Computed values

crystal; symmetry; theory; total magnetic moment [μB/formula unit]
Pb2O(O2); Pcc2; DFT-r2SCAN; 0.00